{"compound": "BaAg₂SiTe₂S₂", "space_group": "C2, No. 5", "method": "hybrid DFT (HSE06)", "calculated energy gap [eV]": 1.18}
{"compound": "Mg₃PtH₆", "space_group": "Cmc2₁, No. 36", "method": "DFT (r2SCAN)", "calculated energy gap [eV]": 1.54}
{"compound": "TaRuN2", "space_group": "Pmma", "method": "hybrid DFT (HSE06)", "calculated energy gap [eV]": 0.00}
{"compound": "Ti3NiCu8", "space_group": "P-3m1", "method": "PBEsol+SOC", "calculated energy gap [eV]": 0.00}